r2SCAN+rVV10 run on SrCaSb₂As₂ in Pm finished: main component Vzz of the EFG tensor at Sr = -0.75 ×10²¹ V/m², electric field gradient asymmetry η at the strontium nucleus = 0.67, magnitude of the Sr quadrupole coupling constant = 5.57 MHz, highest Sr NQR frequency = 0.893 MHz, main component Vzz of the EFG tensor at Ca = -0.44 ×10²¹ V/m², electric field gradient asymmetry η at the calcium nucleus = 0.89
r2SCAN run on MgCoB₄ in Pbam finished: ρλ figure of merit along the worst transport axis = 68.7 ×10⁻¹⁶ Ω m²
r2SCAN run on Li₂IrAs in F4̄3m finished: B0 = 116 GPa
r2SCAN run on V₇Si₂N₁₀ in P6₃/mmc finished: formation energy = -1.25 eV/atom
r2SCAN run on Mg₂HfO₄ in Fd3̄m finished: E above hull = 78 meV per atom, cohesive energy Ec = 6.27 eV/atom, ρ = 6.07 g cm⁻³, formation energy with SOC = -3.250 eV/atom
r2SCAN+rVV10 run on Ba₆AuBi₂I₃ in C2/m finished: formation energy = -1.43 eV/atom
LDA run on InAl₃Sb₂P₂ in P3m1, uniaxially strained by +1.5% along [11̄00] (remark: doubtful: the gap is so narrow that the bands may be crossed or inverted) finished: computed minimum direct band gap = 0.016 eV
HSE06 run on Al4AsSb3 in I-42m, neutral Sb vacancy (site 2 of 3), 32-atom cell, from the pure elements (remark: doubtful: it includes the strain energy of another functional's geometry) finished: ΔEf = 3.98 eV
PBEsol run on BaSrSeSO₈ in P3m1, -0.5% (101̄0) biaxial strain (remark: without LO-TO splitting) finished: ω_max(Γ) = 1138 cm-1
HSE06 + SOC run on MgCdTe₂ in Cm, conduction electrons finished: Seebeck coefficient α for a doping density of 1e+18/cm³ at 900 K = -402 μV K⁻¹, Seebeck coefficient α for a doping density of 1e+19/cm³ at 900 K = -213 μV K⁻¹, Seebeck coefficient α for a doping density of 1e+20/cm³ at 900 K = -80 μV K⁻¹
r2SCAN+rVV10 run on Cd₂ZnTe₂Se in Cmc2₁ finished: computed lowest direct bandgap = 1.32 eV, computed Eg (with SOC) = 1.12 eV
r2SCAN run on Y₂Au₄Zn₃Al in P4̄m2 finished: average volume of yttrium atoms by Bader partitioning = 16.6 Å3, average volume of gold atoms by Bader partitioning = 26.9 Å3, average volume of zinc atoms by Bader partitioning = 14.6 Å3, average volume of aluminum atoms by Bader partitioning = 9.0 Å3